In₂RhLi (space group Fm-3m) by vdW-DF -> average volume per atom 18.4 Å³/atom
MgTiI4 (space group P2/m) by r2SCAN+U+rVV10 -> average volume per atom 34.6 Å³/atom